DFT results

| crystal | symmetry | functional | remark | magnetic moment per formula unit [μB] |
|---|---|---|---|---|
| Rb₂Al₂Sb₂O₇ | P3̄m1, no. 164 | DFT (r2SCAN) | - | 0.00 |
| Pb₂MnZnO₂SeS | P3m1, no. 156 | DFT (PBEsol) | doubtful: a reported test of magnetic order or of stability may not show what is said of it; another spin order may be lower | 5.00 |
| Mn2CrO6 | P-31m | DFT (r2SCAN) | the magnetic order is undecided | 0.00 |
| Ag2Se | P212121 | r2SCAN+D4 | - | 0.00 |